Calculated properties

1T-niobium diselenide in P-3m1, yttrium atom occupying a niobium lattice site, 1-in-9 replacement / rVV10 / energy of substitution: -1.47 eV
thorium oxyselenide (001) (P4/nmm) on top of lanthanum oxysulfide (01-11) (P-3m1) / r²SCAN+rVV10 / ideal work of separation: 0.614 J m-2 / shortest interatomic distance across the interface: 2.27 angstrom / interfacial dipole energy: 1.39 eV
Ag4Ca3Ge4 in Immm / r²SCAN (remark: metallic, and in good metals electrons carry most of the heat) / Pugh's ratio B/G: 1.79 / longitudinal sound velocity: 4.42 km/s / transverse elastic wave velocity vt: 2.50 km/s / Debye velocity: 2.78 km/s / Debye temperature TD: 301 K / lower limit of lattice thermal conductivity: 0.69 W/m-K
Al7As2Sb5 in R3m, +2% uniaxial strain along [11-20] / GGA-PBEsol / calculated direct band gap: 0.236 eV
HfO2, Cu migration by the interstitial mechanism, polar orthorhombic, charge +2, unpaired electrons: 1 / RPA+ on HSE06's orbitals (remark: this method missed its lab check) / migration energy along the [0 0 1] direction: 1.97 eV
MnRb3O3 in P2_1/c / r²SCAN+U / electric field gradient Vzz at Mn: 3.97 ×10²¹ V/m² / manganese electric field gradient (EFG) asymmetry parameter: 0.24 / absolute value of the nuclear quadrupole coupling constant of manganese: 31.7 MHz / highest Mn NQR frequency: 9.39 MHz
D019 Co3Mo, uniaxial strain ε = -3% along [1-100] / TM / net magnetization: 0.27 μB/atom
interface of InGaAs (In fraction 0.25) with InAlP (In fraction 0.4375), strained to In0.25Ga0.75As (001) / HSE06 with spin–orbit coupling / electron barrier from In0.25Ga0.75As into In0.4375Al0.5625P: 0.394 eV / hole barrier from In0.25Ga0.75As into In0.4375Al0.5625P: 0.696 eV / calculated bandgap of In0.25Ga0.75As: 0.883 eV / calculated bandgap of In0.4375Al0.5625P: 1.97 eV
YGa3Br6 in P21/c / r²SCAN+rVV10 / electric field gradient Vzz at Y: 0.98 ×10²¹ V/m² / yttrium electric field gradient (EFG) asymmetry parameter: 0.41
Mn4ZnAgSe8 in F-43m / r²SCAN / N(EF): 0.31 per eV per atom
GaFe4Ti3 in P4/mmm / GGA-PBEsol / calculated electronic band gap: 0.00 eV
W2CuYO8 in P-1, zirconium atom occupying an yttrium lattice site / r²SCAN with HSE06 band edges (remark: further charges may be stable) / (+1/0) donor level above the valence band: 1.68 eV / (+1/0) donor level below the conduction band: 0.68 eV
SnSc3 in P6_3/mmc / r²SCAN / real permittivity ε′ at 633 nm: 4.1 / dielectric loss factor ε″ at 633 nm wavelength: 20
MnOF in Pmn2_1 / r²SCAN+U / ΔHf: -2.32 eV atom⁻¹
Ga4Sb2O9 in Pbam / r²SCAN / mean Bader basin volume V_Bader of Ga: 7.7 Å^3 / mean Bader basin volume V_Bader of Sb: 19.8 Å^3 / mean Bader basin volume V_Bader of O: 13.5 Å^3
CoPtAl2 in P4/mmm / r²SCAN / net magnetization: 0.22 μB/atom
ZrCu2Te2Se in C2/m / r²SCAN / average electron effective mass: 0.83 mₑ
Ga3Co7La10 in Pmc2_1 / r²SCAN / V/N: 24.6 Å³ per atom
MgHgO2 in R-3m / HSE / arithmetic mean of the Voigt and Reuss shear moduli: 30.71 GPa / Hill-averaged Young's modulus: 83.77 GPa / elastic tensor component C11: 147.2 GPa / elastic tensor component C12: 46.51 GPa / elastic tensor component C13: 51.55 GPa / elastic tensor component C33: 426.7 GPa
RuRh6Pt5 in Immm / r²SCAN / ΔHf: -0.03 eV atom⁻¹
WRu2Ba4O12 in R3m / HSE / calculated electronic band gap: 1.84 eV
Sn3Ge3Si in Cm, neutral Sn vacancy (site 5 of 6), 42-atom cell / SG4 / near-Fermi-level density of states (DOS, window half-width ≈ 0.4 eV): 0.206 states/eV per atom
PtAgLa2O6 in C2/m / r²SCAN and HSE06 / low-frequency dielectric constant: 21.7
HfPtSSe3 in Pm / rVV10 / lowest ω_opt(Γ) (< 0 if imaginary): 62.03 1/cm